## AgRbSn$_2$O$_3$ [R-3m]
MACE-MPA-0 (machine-learned potential) results
unit cell volume (hexagonal axes, Z = 3): 453.3 Å³

## CaCuSiGe$_2$ [I4mm]
AM05 results
unit cell volume (Z = 2): 180.9 Å³

## Rb$_2$PdTeO$_5$ [Cmcm]
r2SCAN results
unit cell volume (Z = 4): 562.3 Å³
volume per atom: 15.62 Å³

## Zr$_7$Bi$_4$ [C2/m]
r2SCAN results
unit cell volume: 1070 Å³
number of formula units Z: 4

## L12 TiAl3 [Pm-3m]
r2SCAN+SOC results
unit cell volume (4 atoms): 61.89 Å³

## AgCr$_2$OF$_5$ [P4/mbm]
r2SCAN+U results
unit cell volume (Z = 2): 222.8 Å³

## KIBr$_4$ [I4/mcm]
r2SCAN+rVV10 results
unit cell volume: 856.8 Å³
number of formula units Z: 4
volume per atom: 35.70 Å³

## Ba$_3$O$_2$ [R-3m]
r2SCAN+rVV10 results
unit cell volume (hexagonal axes, 15 atoms): 413.6 Å³